First-principles data

We ran r2SCAN+rVV10 on MnCrS$_4$ (P2/m, no. 10) and found that its E$_{exfol}$ is 21.9 meV Å⁻², its exfoliation energy is 71 meV/atom, its exfoliation energy for a more favorable stacking order is 25.9 meV Å⁻², its monolayer DOS at E$_F$ is 0.38 per eV per atom and its monolayer work function is 6.36 eV.
When KZn₂O₂ (I4/mmm) is calculated with DFT (r2SCAN), the width of the transparency window above the lowest plasmon is 2.52 eV, the width of the energy window where the principal components of Re ε differ in sign is 1.31 eV, the C* (CIE L*C*h) is 53, the lightness index L* is 43, the a* value is 39 and the CIELAB b* is 36.
We ran DFT (r2SCAN) on CsH$_3$As$_4$O$_{12}$ (P1, no. 1) and found that its electron DOS effective mass is 0.59 m_0, its effective conduction band density of states (300 K) is 1.1e+19 cm⁻³, its energy offset of the second conduction band from the first is 1.22 eV, its hole effective mass is 15 m_0, its m$_h$* (DOS) is 13 m_0 and its VB effective density of states at 300 K is 1.2e+21 cm⁻³.
When ordered RuSb$_{1.5}$As$_{0.5}$ (Pm, no. 6) is calculated with r2SCAN shifted to the HSE06 gap, the calculated optical absorption onset relative to E$_g$ is 0.66 eV, the E$_{onset}$ (direct absorption, α = 10/μm) is 1.32 eV, the direct optical absorption coefficient α at λ = 589 nm is 21 per μm and the ideal solar cell efficiency η (thickness L = 0.5 μm, direct absorption) is 7.0 %.
When LaRhPdIn2 (P4/nmm) is calculated with DFT (r2SCAN), the principal EFG component V$_{zz}$ at the La site is 0.13 ×10²¹ V/m², the asymmetry parameter of the electric field gradient at La is 0.00, the magnitude of the La quadrupole coupling constant is 0.668 MHz, the highest La NQR frequency is 0.143 MHz, the principal EFG component V$_{zz}$ at the Pd site is -1.12 ×10²¹ V/m² and the asymmetry parameter of the electric field gradient at Pd is 0.00.
When TlCuCdTe$_2$ (Pnma, no. 62) is calculated with DFT (r2SCAN), the average volume per atom is 28.3 Å3/atom.
When Na$_2$CuAs (Cmcm, no. 63) is calculated with hybrid DFT (HSE06), the calculated E$_g$ is 1.29 eV.
When Yb$_2$(C$_2$O$_4$)(HPO$_3$)$_2$·4H$_2$O (P-1, no. 2) is calculated with DFT (r2SCAN), the saturation magnetization is 0.077 T.
When Rb$_3$ScCr$_2$S$_6$ (C2/m, no. 12) is calculated with DFT (r2SCAN), the enthalpy of formation is -1.46 eV atom⁻¹.
We ran hybrid DFT (HSE06) on a sulfur-for-arsenic substitution in B$_4$P$_2$AsSb (Cm, no. 8) (1 out of 4) (remark: doubtful: it includes the strain energy of another functional's geometry) and found that its substitution energy E$_{sub}$ is 1.61 eV.
When CaAg$_4$Al$_8$Si (P4mm, no. 99) is calculated with DFT (r2SCAN), the L* (CIELAB colour) is 76, the a* value is 1, the b* is -12 and the CIELAB chroma C* is 12.
We ran DFT (r2SCAN) on Hf$_4$Rh$_3$Pt$_9$ (Pm-3m, no. 221) and found that its ρ is 18.28 g/cm^3, its decomposition energy (negative if stable) is 15 meV/atom, its E$_{coh}$ is 6.89 eV atom⁻¹ and its N(E$_F$) is 0.61 per eV per atom.
When CrB-type SrSi (Cmcm) is calculated with DFT (r2SCAN), the superconducting critical temperature T$_c$ at μ* = 0.10 is 0.00 K and the superconducting critical temperature T$_c$ at μ* = 0.16 is 0.00 K.
When BiMg$_2$VO$_6$ (221) (Cmcm, no. 63) (top layer a half-occupied layer of O, then a half-occupied layer of O and O) is calculated with DFT (r2SCAN), the outward relaxation of surface O atoms relative to the slab center is -0.60 Å.
When Ti$_3$Ni$_4$Bi$_4$ (I-42m, no. 121) is calculated with DFT (r2SCAN), the calculated min. direct gap (incl. SOC) is 0.89 eV.
We ran r2SCAN+rVV10 on AlN (10-10) with a BaPd (010) overlayer and found that its shortest interatomic distance across the interface is 2.75 Å and its interface dipole (ID) is -2.08 eV.